First-principles data

| formula | symmetry | method | remark | ω_max(Γ) [cm⁻¹] |
|---|---|---|---|---|
| cubic Ti₂RuCu | Fm3̄m, No. 225 | HSE | without LO-TO splitting | 259 |
| LaTiSb2 | P4/nmm | GGA-PBEsol | without LO-TO splitting | 245 |
| monoclinic PdSeO₃ | P2₁/m, No. 11 | rVV10 | without LO-TO splitting | 708 |
| rhombohedral Ta₅Ga₂C₃ | R3̄m, No. 166 | PET-OMat-S (machine-learned potential) | without LO-TO splitting | 664 |